Simulation summary

orthorhombic SnZnN2 in Pna2_1 | DFT-PBE | unit cell volume (Z = 4) 223.0 Å³ | volume per atom 13.94 Å³
Zr2PbBaO6 in Amm2 | MACE-MPA-0 (machine-learned potential) | unit cell volume 306.8 Å³ | number of formula units Z 2
AuPt3 in Pm-3m | DFT-PBEsol | unit cell volume 61.77 Å³ | number of atoms in the cell 4
Ra2SiO4 in C2/m | DFT (r2SCAN) | unit cell volume (Z = 4) 490.3 Å³ | volume per atom 17.51 Å³
WCdMg2O6 in R3 | DFT (r2SCAN) | unit cell volume (hexagonal axes, 30 atoms) 339.3 Å³ | volume per atom 11.31 Å³
Zn2Cd3Se2Te3 in Imm2 | hybrid DFT (HSE06) | unit cell volume 601.7 Å³ | number of formula units Z 2
Ti2AlCs2BO8 in I-42d | DFT (r2SCAN) | unit cell volume 981.7 Å³ | number of atoms in the cell 56
Ni5Mg in Cmmm | DFT (r2SCAN) | unit cell volume (12 atoms) 136.0 Å³
PdNb2 in I4/mcm | DFT-PBEsol | unit cell volume (Z = 4) 204.5 Å³ | volume per atom 17.04 Å³
Cd3Zn4Se7 in R3m | HSEsol+SOC | unit cell volume (hexagonal axes) 1035 Å³ | number of atoms in the cell 42
δ-MoN in P63mc | PET-MAD-S 1.6 (machine-learned potential) | unit cell volume 161.0 Å³ | number of atoms in the cell 16
2H-MnBaO3 in P6_3/mmc | DFT-PBEsol | unit cell volume 134.3 Å³ | number of atoms in the cell 10
InAcTe2 in P2_1/m | DFT-PBEsol | unit cell volume (Z = 2) 260.2 Å³
Mg4Ga2O7 in P63/mmc | PET-OMat-S (machine-learned potential) | unit cell volume 302.1 Å³ | number of formula units Z 2
Nb3Zr4N7 in C2/m | PET-MAD-S 1.6 (machine-learned potential) | unit cell volume 326.0 Å³ | number of formula units Z 2 | volume per atom 11.64 Å³
TiPbBa2O6 in Pmm2 | DFT-PBEsol | unit cell volume 142.7 Å³ | number of atoms in the cell 10